First-principles data

Formula  Symmetry  System  Functional  Remark  Result
Pt8NiPd  #83  +1.6% equibiaxial strain in (001)  EAM (force field)  -  lowest zone-center optical phonon frequency (negative if imaginary) 73.09 cm⁻¹
ZrNiCuAl  #216  -0.75% equibiaxial strain in (001)  DFT-r2SCAN  -  lowest zone-center optical phonon frequency (negative if imaginary) 121.0 cm⁻¹
BaDyO6I  #149  -  SevenNet-0 (machine-learned potential)  -  lowest zone-center optical phonon frequency (negative if imaginary) 60.24 cm⁻¹
Mg4HgSe2Te3  #44  -  DFT-r2SCAN  -  lowest zone-center optical phonon frequency (negative if imaginary) 22.43 cm⁻¹
Zr2N  I41/amd  +1.5% biaxial strain in the (001) plane  HSEsol  -  lowest zone-center optical phonon frequency (negative if imaginary) 168.3 cm⁻¹
Sr3V2O8  R-3m  -  DFT-r2SCAN  -  lowest zone-center optical phonon frequency (negative if imaginary) -68.53 cm⁻¹; mean electronic dielectric constant ε∞ 3.590; directionally averaged long-wavelength refractive index 1.895; linear birefringence (e-ray index minus o-ray index) 0.012
RbK4AuSb2  R-3m  -  PBEsol+D3  -  lowest zone-center optical phonon frequency (negative if imaginary) 36.28 cm⁻¹
Ru4Co  #71  -  PET-OMat-S (machine-learned potential)  -  lowest zone-center optical phonon frequency (negative if imaginary) 122.8 cm⁻¹
CrSi2  Fddd  -  AM05  -  lowest zone-center optical phonon frequency (negative if imaginary) 185.2 cm⁻¹
VPt  P4/mmm  +2% uniaxial strain along [001]  MEAM (force field)  -  lowest zone-center optical phonon frequency (negative if imaginary) 188.2 cm⁻¹
ordered Ba0.5Sr0.5Ag2  #71  -  PET-OMat-S (machine-learned potential)  -  lowest zone-center optical phonon frequency (negative if imaginary) 17.77 cm⁻¹
PdNiAuIn  #47  -  DFT-HSE06  -  lowest zone-center optical phonon frequency (negative if imaginary) 90.88 cm⁻¹
SrPtSe6  #2  -  DFT-PBEsol  -  lowest zone-center optical phonon frequency (negative if imaginary) 33.08 cm⁻¹
Ba4Cu2AsP  #10  -  DFT-PBEsol  -  lowest zone-center optical phonon frequency (negative if imaginary) 20.57 cm⁻¹
Eu2O2Se  #164  -1% uniaxial strain parallel to [11-20]  SevenNet-l3i5 (machine-learned potential)  -  lowest zone-center optical phonon frequency (negative if imaginary) 88.57 cm⁻¹
CsNa2YCl6  R3  -  DFT-PBEsol  -  lowest zone-center optical phonon frequency (negative if imaginary) 37.03 cm⁻¹; mean electronic dielectric constant ε∞ 2.703; directionally averaged long-wavelength refractive index 1.644; linear birefringence (e-ray index minus o-ray index) -0.006
scheelite-type CaMoO4  #88  -  PET-OMAD-S (machine-learned potential)  -  lowest zone-center optical phonon frequency (negative if imaginary) 104.1 cm⁻¹
RbBeP  #187  lattice fixed to that of RbBeAs  DFT-r2SCAN  -  lowest zone-center optical phonon frequency (negative if imaginary) 98.94 cm⁻¹
HfTa2S4Se2  #164  -  r2SCAN+rVV10  -  lowest zone-center optical phonon frequency (negative if imaginary) 20.28 cm⁻¹
CdHgZn2Se4  #38  -  DFT-PBEsol  -  lowest zone-center optical phonon frequency (negative if imaginary) 24.66 cm⁻¹; isotropic average of the lattice thermal conductivity tensor at 300 K 2.817 W/m·K; average κL at 300 K (isotopically pure) 2.852 W/m·K
gamma-GaSe  R3m  +1.6% uniaxial strain along [11-20]  BEEF-vdW  doubtful: the differences between the cells may be largely numerical noise or rounding  lowest zone-center optical phonon frequency (negative if imaginary) 47.13 cm⁻¹
RbSrIrH6  #216  -  SevenNet-l3i5 (machine-learned potential)  -  lowest zone-center optical phonon frequency (negative if imaginary) 77.21 cm⁻¹
In5AlP4As2  P3m1  -  GFN1-xTB (tight binding)  -  lowest zone-center optical phonon frequency (negative if imaginary) 23.20 cm⁻¹
Ca2YS3  #164  -  optB88-vdW  -  lowest zone-center optical phonon frequency (negative if imaginary) 119.7 cm⁻¹
Sc2InAl2N5  #166  -  DFT-r2SCAN  -  lowest zone-center optical phonon frequency (negative if imaginary) 102.2 cm⁻¹; basal-plane (⊥ c) lattice thermal conductivity at T = 300 K 12.26 W/m·K
ordered Rb0.5Li0.5Cl  #129  uniaxially strained by +2.4% along [001], zero transverse strain  DFT-r2SCAN  -  lowest zone-center optical phonon frequency (negative if imaginary) 40.06 cm⁻¹; mean electronic dielectric constant ε∞ 2.411; directionally averaged long-wavelength refractive index 1.553; linear birefringence (e-ray index minus o-ray index) -0.019
hexagonal close-packed Ni  -  -  BEEF-vdW  -  lowest zone-center optical phonon frequency (negative if imaginary) 125.0 cm⁻¹
Al2Ga2SbAs3  #25  +1.5% equibiaxial strain in (001)  MACE-MPA-0+D3(BJ) (machine-learned potential)  -  lowest zone-center optical phonon frequency (negative if imaginary) 58.36 cm⁻¹
Ba2ZnO3  #15  -  DFT-PBEsol  -  lowest zone-center optical phonon frequency (negative if imaginary) 53.18 cm⁻¹; mean electronic dielectric constant ε∞ 4.442; directionally averaged long-wavelength refractive index 2.108
tetragonal BaO2  -  applied [001]–[110] shear of +3%  DFT-r2SCAN  -  lowest zone-center optical phonon frequency (negative if imaginary) 169.2 cm⁻¹
In2GaAlSb4  #156  -  PET-OMAD-S (machine-learned potential)  -  lowest zone-center optical phonon frequency (negative if imaginary) 29.78 cm⁻¹
CaYPt2  #123  +1.5% uniaxial strain parallel to [001]  DFT (LDA)  -  lowest zone-center optical phonon frequency (negative if imaginary) 76.65 cm⁻¹